Computed values

crystal, symmetry, case, method, lowest optical phonon at the zone centre (negative if imaginary) [cm⁻¹]
Cd6SeS3Te2, "C2, monoclinic", +1.2% [100]/[010] shear strain, DFT (PBEsol), 35.43